{"compound": "MgTeO3", "space_group": "Pnma", "method": "r2SCAN", "C44 [GPa]": 56.4, "C55 [GPa]": 22.6, "C66 [GPa]": 47.6}
{"compound": "triclinic CaY2MoO6", "space_group": "P1", "method": "r2SCAN+U", "C44 [GPa]": 64.9, "C55 [GPa]": 62.8, "C66 [GPa]": 59.5, "C14 [GPa]": 7.7, "C15 [GPa]": 2.8, "C16 [GPa]": -10.9}
{"compound": "orthorhombic Co5Ni6Pt", "space_group": "Cmmm", "method": "r2SCAN", "C11 [GPa]": 279, "C12 [GPa]": 231, "C13 [GPa]": 164, "C22 [GPa]": 285, "C23 [GPa]": 159, "C33 [GPa]": 332}
{"compound": "orthorhombic MoOF2", "space_group": "Immm", "method": "r2SCAN+U+rVV10", "C11 [GPa]": 236, "C12 [GPa]": 16.3, "C13 [GPa]": 23.4, "C22 [GPa]": 658, "C23 [GPa]": 0.0, "C33 [GPa]": 52.5}
{"compound": "monoclinic aluminium phosphate (AlPO4)", "space_group": "P21", "method": "r2SCAN", "C11 [GPa]": 49.8, "C12 [GPa]": -18.7, "C13 [GPa]": -1.9, "C22 [GPa]": 53.6, "C23 [GPa]": 21.1, "C33 [GPa]": 59.4}
{"compound": "orthorhombic Ti3PN", "space_group": "Cmcm", "method": "r2SCAN", "C44 [GPa]": 126, "C55 [GPa]": 148, "C66 [GPa]": 162}
{"compound": "cubic Y7Al", "space_group": "Fm-3m", "method": "r2SCAN", "C11 [GPa]": 59.6, "C12 [GPa]": 33.9, "C44 [GPa]": 37.8}
{"compound": "orthorhombic MgNi2O3", "space_group": "Immm", "method": "r2SCAN+U", "C11 [GPa]": 356, "C12 [GPa]": 111, "C13 [GPa]": 127, "C22 [GPa]": 370, "C23 [GPa]": 109, "C33 [GPa]": 349}
{"compound": "tetragonal La5IrSe4", "space_group": "I4/mmm", "method": "r2SCAN+rVV10", "C11 [GPa]": 108, "C12 [GPa]": 69.5, "C13 [GPa]": 32.9, "C33 [GPa]": 171, "C44 [GPa]": 25.4, "C66 [GPa]": 69.2}
{"compound": "orthorhombic Cu2PSe3", "space_group": "Imm2", "method": "r2SCAN", "C11 [GPa]": 138, "C12 [GPa]": 32.2, "C13 [GPa]": 58.9, "C22 [GPa]": 119, "C23 [GPa]": 46.3, "C33 [GPa]": 69.8}
{"compound": "hexagonal LaFeNi4", "space_group": "P-6m2", "method": "r2SCAN", "C11 [GPa]": 202, "C12 [GPa]": 92.4, "C13 [GPa]": 97.8, "C33 [GPa]": 280, "C44 [GPa]": 62.2}
{"compound": "Ta6VRu5", "space_group": "Cmmm", "method": "r2SCAN", "C44 [GPa]": 89.4, "C55 [GPa]": 92.7, "C66 [GPa]": 108}
{"compound": "orthorhombic Mg3Nb2O8", "space_group": "Cmce", "method": "r2SCAN", "C44 [GPa]": 55.6, "C55 [GPa]": 81.9, "C66 [GPa]": 47.5}
{"compound": "orthorhombic Mg3Cu", "space_group": "Pnma", "method": "r2SCAN", "C11 [GPa]": 68.4, "C12 [GPa]": 47.0, "C13 [GPa]": 40.2, "C22 [GPa]": 86.3, "C23 [GPa]": 26.4, "C33 [GPa]": 90.0}
{"compound": "monoclinic Ba2Ir3O10", "space_group": "C2/m", "method": "r2SCAN", "C44 [GPa]": 66.3, "C55 [GPa]": 52.5, "C66 [GPa]": 70.8, "C15 [GPa]": -2.2, "C25 [GPa]": 4.8, "C35 [GPa]": 16.9}
{"compound": "cubic HfTaAl4", "space_group": "F-43m", "method": "r2SCAN", "C11 [GPa]": 297, "C12 [GPa]": 66.4, "C44 [GPa]": 96.1}